crystal	space group	case	functional	remark	result
tetragonal Fe5Ir4	I4/mmm, No. 139	(100)-oriented surface, film 7.8 angstroms in thickness	MACE-MPA-0 (machine-learned potential)	-	surface energy 2.72 J/m2
monoclinic AgInGa4Te8	C2, No. 5	-	r2SCAN+rVV10 shifted to the HSE06 gap	-	refractive index at 589 nm (at 23° from a) 3.76; refractive index at 589 nm (at 23° from c) 3.79; refractive index at 589 nm (along b) 3.87
tetragonal BaYAu2	P4/mmm, No. 123	-	r²SCAN	-	bulk modulus 57 GPa
tetragonal NaAgPo	P4/nmm, No. 129	-	r2SCAN+rVV10	-	volume 26.7 Å³/atom
amorphous Ga21Se79	-	-	r2SCAN+rVV10	a learned potential made the glass; this method failed its lab check; its conductivities tend to be low	Allen-Feldman thermal conductivity at 300 K 0.153 W/(m K); thermal diffusivity at 300 K 0.111 mm²/s
MoO3 (100) (Pnma)/Rb2S3 (010) (Cmc21)	-	-	r2SCAN+rVV10 with HSE06 band edges	-	valence offset (film less substrate) -2.05 eV; conduction offset (film less substrate) -1.24 eV
rhombohedral Ba3MnAmS6	R-3c, No. 167	-	r2SCAN+rVV10	-	calculated band gap with spin-orbit coupling 0.00 eV
tetragonal Nb2CuGe	P4/mmm, No. 123	-	N12	-	volume 15.3 Å³/atom